DFT results

Formula & Space group & Case & Functional & Result \\
\hline
CdSe(0001) with a Ba overlayer & - & - & DFT-r2SCAN & interfacial energy -3.88 J/m² \\
cubic CuI(110) on rhombohedral LaAlO$_{3}$(11$\bar{2}$0) & - & - & r2SCAN+rVV10 & work of separation 0.593 J/m²; shortest interatomic distance across the interface 1.85 Å; interface dipole potential 0.592 eV \\
Hf3ZrO8 & I-42m & at 300 K & DFT-r2SCAN & upper cut-off frequency enclosing 50% of the integrated spectral thermal conductivity κ(ω) 187 cm^-1; upper cut-off frequency enclosing 90% of the integrated spectral thermal conductivity κ(ω) 506 cm^-1 \\
tetragonal NaPdTl$_{2}$F$_{6}$ & I4/mmm & - & PET-MAD-S 1.6 (machine-learned potential) & elastic stiffness c44 17.85 GPa; Hill-averaged Poisson ratio 0.298; aggregate compressional wave velocity V$_{P}$ 3.337 km/s; polycrystalline transverse sound velocity 1.790 km/s; Debye characteristic temperature from elastic data 238.0 K \\